Simulation summary

r²SCAN gives the La4Rh3/InGaAs2(001) contact an interface energy of -1.49 J/m².

r²SCAN gives Ca2N on BP(001) an interface energy of 0.13 J/m².

r²SCAN gives Hf2Si on Si(110), with segregated Al an interface energy of 0.94 J/m².

r²SCAN gives NbSi2 on AlP(001) an interface energy of 1.50 J/m².

r²SCAN gives the MoAl5/AlGaN2(0001) contact an interface energy of 1.23 J/m².

r²SCAN predicts that LaGa2 on Ge(001) has an interface energy of 0.18 J/m².

r²SCAN predicts that the Nb/InGaAs2(001) contact has an interface energy of 0.122 J/m².

r²SCAN gives ScNi2 on AlGaN2(10-10) an interface energy of 0.24 J/m².

r²SCAN predicts that the HfN/ZnO(000-1) contact has an interface energy of -2.48 J/m².

r²SCAN predicts that Tl on Si(110) has an interface energy of 0.950 J/m².

r²SCAN gives the Li/c-BN(110) contact an interface energy of 2.55 J/m².

r²SCAN predicts that TaC on AlGaSb2(110) has an interface energy of 1.50 J/m².

r²SCAN predicts that the Gd3Si5/CdZnTe2(001) contact has an interface energy of 0.02 J/m².

r²SCAN predicts that Zr5Si3 on Si(110), with segregated Be has an interface energy of 0.84 J/m².

r²SCAN predicts that the VPt/3C-SiC(100) contact has an interface energy of 1.14 J/m².

r²SCAN gives the Hf3Ge2/Si(111) contact an interface energy of 0.40 J/m².

r²SCAN gives the NiSi2/Si(100) contact, with segregated La an interface energy of 0.33 J/m².

r²SCAN gives Nb3Rh on InP(001) an interface energy of -0.16 J/m².

r²SCAN predicts that the α-FeSi2/Si(111) contact has an interface energy of 1.39 J/m².

r²SCAN gives the NiSi2/GaAs(100) contact an interface energy of 0.39 J/m².

r²SCAN gives the BaSi/4H-SiC(000-1) contact an interface energy of 1.72 J/m².

r²SCAN gives the Lu3Si5/Si(100) contact, with segregated P an interface energy of 0.72 J/m².

r²SCAN gives the Mo3Si/CdZnTe2(001) contact an interface energy of 1.77 J/m².

r²SCAN gives the RhSn2/Ga2AsP(001) contact an interface energy of 0.93 J/m².

r²SCAN predicts that TiGa3 on 4H-SiC(0001) has an interface energy of 1.09 J/m².

r²SCAN gives ZrRu on α-Ga2O3(0001) an interface energy of -1.18 J/m².

r²SCAN predicts that Ni2In3 on InGaAs2(001) has an interface energy of 0.83 J/m².

r²SCAN predicts that NiBi2 on O-terminated diamond(001) has an interface energy of -1.34 J/m².

r²SCAN predicts that HfRh3 on CdTe(110) has an interface energy of 0.68 J/m².

r²SCAN predicts that the Sc3CoC4/GaAs(100) contact has an interface energy of -0.13 J/m².

r²SCAN gives the WIr/AlGaN2(10-10) contact an interface energy of 2.57 J/m².

r²SCAN gives the WIr/AlN(0001) contact an interface energy of 2.71 J/m².